Simulation summary

Task: estimate the r²SCAN result for Pd₄AgAu₃ (space group P2/m).
Answer: states at the Fermi level 0.53 per eV per atom

Q: What does GGA-PBEsol give for BaRhO₆Cl (space group P312) (remark: doubtful)?
A: The mean electronic relative permittivity is 10.14 and the long-wavelength refractive index (mean over directions) is 3.184.

Task: estimate the DD-RSH-CAM result for a Sb_Al center in Al₄SbAs₃ (space group P-43m).
Answer: transition level above valence band (+2/+1) 0.88 eV and transition level below conduction band (+2/+1) 0.60 eV

Task: estimate the r²SCAN+rVV10 result for C₉H₁₇NO₄ (space group P2₁).
Answer: electron mass (at 18° from c) 1.1 m_e, electron mass (at 18° from the normal to the bc plane) 2.6 m_e and electron mass (along b) 5.3 m_e

Q: What does r²SCAN give for FeNiPt₂ (space group Pmmm)?
A: The volume is 13.5 Å³/atom.

Task: estimate the r²SCAN result for TiCuAu₄ (space group Pmmm).
Answer: mean Bader basin volume (Ti) 10.0 Å³, mean Bader basin volume (Cu) 11.5 Å³ and mean Bader basin volume (Au) 19.2 Å³

Q: What does r²SCAN give for a (111) slab of Pd₅InP (space group P4/mmm)?
A: The work function is 4.75 eV.

Q: What does HSE give for AlSb (space group F-43m) (-3.6% biaxial strain in the (001) plane)?
A: The lowest optical phonon at the zone centre (negative if imaginary) is 330.4 cm⁻¹.

Q: What does r²SCAN give for a (001) slab of Sc₂S₃ (space group Fddd) (ScS₂-terminated, with Sc₂S₂ beneath)?
A: The theoretical gap at face is 1.38 eV.

Q: What does r²SCAN+rVV10 give for LaP (space group P6₃/mmc)?
A: The states at the Fermi level per eV per atom of its element (La 5d) is 0.074, the states at the Fermi level per eV per atom of its element (La 4f) is 0.011 and the states at the Fermi level per eV per atom of its element (P 3p) is 0.043.

Task: estimate the HISS result for a (111) slab of L12 TaRh₃ (13.3 Å thick).
Answer: theoretical band gap 0.00 eV

Q: What does r²SCAN with HSE06 band edges give for Li on Ca's site in Sr3CaHf4O12 (space group Pm)?
A: The zero phonon line (electron capture at charge 0) is 4.96 eV, the relaxation energy (electron capture at charge 0) is 1.18 eV, the mean phonon energy (electron capture at charge 0) is 50 meV, the lower bound on the Huang Rhys factor (electron capture at charge 0) is 23.5, the classical barrier to nonradiative capture (electron capture at charge 0) is 3.04 eV and the emission peak if radiative (electron capture at charge 0) is 3.78 eV.